SrB6O10 (Cm) / r²SCAN+rVV10 / total magnetic moment per formula unit: 0.00 μB
U₂RuGa₈ (P4/mmm, no. 123) / LDA (remark: not the ground state; doubtful) / magnetic moment per formula unit: 1.67 μB
RbCrGe2Cl8 (P-3) / r²SCAN+U+rVV10 / magnetic moment: 3.0 μB per formula unit
TlNiCl₃ (R-3m, no. 166) / r²SCAN+rVV10 / total magnetic moment: 0.00 μB per formula unit
Ti₃CdC₂ (P3m1, no. 156) / r2SCAN (remark: the magnetic order is undecided) / magnetic moment: 0.02 μB per formula unit
Ti₂Fe₂Ir₂SnAl (P-4m2, no. 115) / HSE06 (remark: another spin order may be lower) / net moment: 1.00 μB/formula unit
ScSbFe₂O₆ (R3, no. 146) / HSE06 (remark: not the ground state) / net magnetic moment: 8.0 μB/formula unit
VAuAl (P6₃/mmc, no. 194) / r²SCAN-L (remark: not the ground state) / magnetic moment: 2.53 μB per formula unit
RuNi₂Ga (Fm-3m, no. 225) / MS2 (remark: another spin order may be lower) / net magnetic moment: 1.75 μB per formula unit
Cu₂AlS₃ (Cc, no. 9) / HSE06 / net magnetisation per formula unit: 1.00 Bohr magnetons
HfTi3In4 (Pmma) / r2SCAN / magnetic moment: 0.00 μB/formula unit
TaNb₃ (Fm-3m, no. 225) / r2SCAN / total spin moment: 0.00 μB/formula unit
ZnAl (P-6m2) / r2SCAN / total magnetic moment per formula unit: 0.00 μB
SrMnOS (Pmmm, no. 47) / PBE (remark: another spin order may be lower) / total magnetic moment per formula unit: 3.99 μB
Mn₅SiC (Cmcm, no. 63) / r2SCAN / net moment per formula unit: 5.34 μB
Y₃V₄O₁₂ (P2₁, no. 4) / r2SCAN (remark: the magnetic order is undecided) / net moment: 4.00 μB/formula unit
Cu₂B₂Se₃S (C2, no. 5) / r2SCAN / net moment per formula unit: 0.00 μB
NaPd₂In (I4/mmm, no. 139) / PBEsol / net magnetic moment: 0.00 μB/formula unit
eta-Nb₃Ni₂Si / r2SCAN / net moment: 0.00 μB/formula unit
PuCo₃ (R-3m, no. 166) / r2SCAN (remark: another spin order may be lower) / magnetic moment per formula unit: 7.85 μB
TlNbOBr₄ (C2, no. 5) / vdW-DF-cx / total spin moment: 0.00 μB/formula unit
Mn₂AgAl₃ (P4/mmm, no. 123) / r2SCAN / magnetic moment per formula unit: 0.00 μB
RbNpNbO₆ (Imma, no. 74) / r²SCAN+U / total magnetic moment per formula unit: 0.00 μB
Ni₄TiGeO₈ (F-43m, no. 216) / PBE (remark: other calculations of this phase find no net moment) / total magnetic moment: 8.00 μB per formula unit